Calculated properties

We ran r²SCAN+rVV10 on Hf3TiC2Si2 [P3m1] and found that its volume per atom is 14.7 A^3/atom. We ran PBEsol on Al2Ga2PAs3 [F-43m] and found that its volume per atom is 22.1 A^3/atom. When LaHfAs2 [R-3m] is calculated with MACE-MPA-0 (machine-learned potential), the volume per atom is 23.9 A^3/atom. When Mg2Zn2Se3Te [P3m1] is calculated with PET-OMat-S (machine-learned potential), the volume per atom is 26.9 A^3/atom. When Au4Sn [I-42m] is calculated with PBEsol, the volume per atom is 21.1 A^3/atom. When SrLi2S2 [I4_1/amd] is calculated with SevenNet-0+D3(BJ) (machine-learned potential), the volume per atom is 21.9 A^3/atom. When HgCu [P-6m2] is calculated with LAK, the volume per atom is 19.2 A^3/atom. When Ti3Zn2Al [P2/m] is calculated with r2SCAN, the volume per atom is 15.5 A^3/atom.